Simulation summary

| compound | space group | system | functional | remark | complex binding energy (F(O)^{+} + Nb(Ti)^{+} -> (F(O)–Nb(Ti))^{2+}, energy cost of separating the pair) [eV] | complex binding energy (F(O)^{0} + Nb(Ti)^{+} -> (F(O)–Nb(Ti))^{+}, energy cost of separating the pair) [eV] | complex binding energy (F(O)^{0} + Nb(Ti)^{0} -> (F(O)–Nb(Ti))^{0}, energy cost of separating the pair) [eV] |
|---|---|---|---|---|---|---|---|
| rutile TiO2 | P42/mnm | F on O's site next to Nb on Ti's site | HSE06 | sensitive to the host's soft mode | -0.17 | -0.11 | -0.13 |